Calculated properties

r2SCAN gives SrPtSeO6 (space group P312) a calculated electronic band gap of 2.68 eV.
HSE06 gives VAu3Se4 (space group P-43m, No. 215) a calculated electronic band gap of 1.39 eV.